First-principles data

Task: estimate the PBEsol+DMFT result for Sc3Co6Cd2In (C2/m, No. 12).
Answer: electronic heat capacity coefficient 35.48 mJ/(mol K²)

Task: estimate the PBEsol+DMFT result for PdNiCu3 (C2/c, No. 15).
Answer: electronic heat capacity coefficient 9.145 mJ/(mol K²)

Task: estimate the PBEsol+DMFT result for PtCo2Ir2Al5 (Cm, No. 8) (remark: doubtful: the cells may differ in a second way, such as a distortion that only some of them made, so their differences needn't come from the stated change).
Answer: electronic heat capacity coefficient 8.06 mJ/(mol K²)

Q: What does PBEsol+DMFT give for Ni2Ge (P63/mmc, No. 194)?
A: The electronic heat capacity coefficient is 5.460 mJ/(mol K²).

Q: What does PBEsol+DMFT give for IrNiSi (P4/nmm, No. 129)?
A: The electronic heat capacity coefficient is 7.269 mJ/(mol K²).

Task: estimate the PBEsol+DMFT result for Pt3PdNi4 (P4mm, No. 99).
Answer: electronic heat capacity coefficient 62.280 mJ/(mol K²)

Q: What does PBEsol+DMFT give for the (11-20) face of Zr4RuAlC2 (P-6m2, No. 187) (thickness t = 6.5 Å)?
A: The electronic heat capacity coefficient is 8.656 mJ/(mol K²).

Q: What does PBEsol+DMFT give for SnMo2S8 (P-3m1, No. 164)?
A: The electronic heat capacity coefficient is 3.52 mJ/(mol K²).

Task: estimate the PBEsol+DMFT result for the (110) face of IrCo2Ga (F-43m, No. 216) (thickness t = 8.2 Å).
Answer: electronic heat capacity coefficient 32.880 mJ/(mol K²)

Task: estimate the PBEsol+DMFT result for TiPt5P (P4/mmm, No. 123).
Answer: electronic heat capacity coefficient 11.067 mJ/(mol K²)

Task: estimate the PBEsol+DMFT result for NiPt2Rh (P4/mmm, No. 123).
Answer: electronic heat capacity coefficient 32.068 mJ/(mol K²)

Q: What does PBEsol+DMFT give for the (100) surface of CaNiAsN (P4/nmm) (5.5 Å film)?
A: The electronic heat capacity coefficient is 4.172 mJ/(mol K²).

Task: estimate the PBEsol+DMFT result for RuNi5 (Amm2, No. 38) (ε_biax = +3.6% in the (010) plane, all other strains zero).
Answer: electronic heat capacity coefficient 74.64 mJ/(mol K²)

Task: estimate the PBEsol+DMFT result for Ba2CoZnN2 (Pmmm, No. 47).
Answer: electronic heat capacity coefficient 104.16 mJ/(mol K²)

Task: estimate the PBEsol+DMFT result for the (100) face of RuCo2Cu (I-4m2, No. 119) (thickness t = 3.5 Å).
Answer: electronic heat capacity coefficient 84.96 mJ/(mol K²)

Q: What does PBEsol+DMFT give for CaCo2P2 (I4/mmm, No. 139)?
A: The electronic heat capacity coefficient is 24.795 mJ/(mol K²).

Q: What does PBEsol+DMFT give for ordered Hf0.5Ti0.5Ag (P4mm, No. 99)?
A: The electronic heat capacity coefficient is 3.032 mJ/(mol K²).

Q: What does PBEsol+DMFT give for Ca6NiAs2 (P-62m, No. 189)?
A: The electronic heat capacity coefficient is 14.445 mJ/(mol K²).

Task: estimate the PBEsol+DMFT result for Ca3V2O7 (I4/mmm, No. 139).
Answer: electronic heat capacity coefficient 16.84 mJ/(mol K²)

Q: What does PBEsol+DMFT give for LaMo2Si2C (P4/mmm, No. 123)?
A: The electronic heat capacity coefficient is 8.190 mJ/(mol K²).

Q: What does PBEsol+DMFT give for Pt2Pd3 (I4/mmm, No. 139) (+1.5% equibiaxial strain in (110))?
A: The electronic heat capacity coefficient is 23.130 mJ/(mol K²).

Q: What does PBEsol+DMFT give for VNi8 (I4/mmm)?
A: The electronic heat capacity coefficient is 49.527 mJ/(mol K²).

Q: What does PBEsol+DMFT give for Sc2ZrTiAg8 (I4/mmm)?
A: The electronic heat capacity coefficient is 41.48 mJ/(mol K²).

Q: What does PBEsol+DMFT give for the (010) face of ZrTi2WN2 (Amm2, No. 38) (thickness t = 3.5 Å)?
A: The electronic heat capacity coefficient is 15.156 mJ/(mol K²).